r²SCAN predicts that Hf$_{4}$Fe$_{7}$Ge$_{6}$ in No. 229 has a DOS at E$_{F}$ of 0.45 per eV per atom.
r²SCAN predicts that TmPt$_{2}$Si$_{2}$ in No. 139 has a DOS at E$_{F}$ of 0.52 per eV per atom.
r²SCAN predicts that Rh$_{2}$GeBi in No. 26 has a DOS at E$_{F}$ of 0.18 per eV per atom.
r²SCAN gives Mg$_{3}$Pd$_{2}$Sn in No. 123 a DOS at E$_{F}$ of 0.34 per eV per atom.
r²SCAN predicts that CaPd$_{4}$ in No. 87 has a DOS at E$_{F}$ of 0.37 per eV per atom.
r²SCAN gives Ca3La in P4/nmm a DOS at E$_{F}$ of 1.06 per eV per atom.
r²SCAN gives La2AuSn8 in P4/mmm a DOS at E$_{F}$ of 0.50 per eV per atom.
r²SCAN predicts that RaNiH$_{4}$ in No. 63 has a DOS at E$_{F}$ of 0.032 per eV per atom.
r²SCAN predicts that PbCr$_{3}$S$_{5}$ in No. 12 has a DOS at E$_{F}$ of 0.23 per eV per atom.
r²SCAN predicts that Ni$_{15}$Cu$_{4}$Ga in No. 123 has a DOS at E$_{F}$ of 0.76 per eV per atom.
r²SCAN gives Mg$_{2}$Al$_{3}$B$_{10}$ in No. 191 a DOS at E$_{F}$ of 0.086 per eV per atom.
r²SCAN gives V$_{6}$CrCo in No. 200 a DOS at E$_{F}$ of 0.91 per eV per atom.